First-principles data

DFT-r2SCAN run on MnNi2Au (P4/mmm) finished: Mn quadrupolar asymmetry parameter η_Q = 0.00, zz component of the Ni electric-field-gradient tensor in its principal axis system = 1.67 ×10²¹ V/m², Ni quadrupolar asymmetry parameter η_Q = 0.74
DFT-r2SCAN run on CaRuAsF (P4/nmm) finished: As quadrupolar asymmetry parameter η_Q = 0.00, As NQCC (absolute value) = 49.7 MHz, maximum arsenic nuclear quadrupole resonance (NQR) frequency = 24.9 MHz, zz component of the F electric-field-gradient tensor in its principal axis system = -0.34 ×10²¹ V/m², F quadrupolar asymmetry parameter η_Q = 0.00
DFT-r2SCAN run on LaScSn (P4/nmm, no. 129) finished: Sn quadrupolar asymmetry parameter η_Q = 0.00
DFT-r2SCAN run on LiBaCuAs2 (I-4m2) finished: Cu quadrupolar asymmetry parameter η_Q = 0.00, Cu NQCC (absolute value) = 2.53 MHz, maximum copper nuclear quadrupole resonance (NQR) frequency = 1.26 MHz, zz component of the As electric-field-gradient tensor in its principal axis system = 28.2 ×10²¹ V/m², As quadrupolar asymmetry parameter η_Q = 0.66, As NQCC (absolute value) = 212 MHz
DFT-r2SCAN run on Mg5NiPt4 (P4/mmm) finished: Ni quadrupolar asymmetry parameter η_Q = 0.00
DFT-r2SCAN run on Co2MnS4 (Fd-3m) finished: S quadrupolar asymmetry parameter η_Q = 0.00, S NQCC (absolute value) = 1.45 MHz, maximum sulfur nuclear quadrupole resonance (NQR) frequency = 0.723 MHz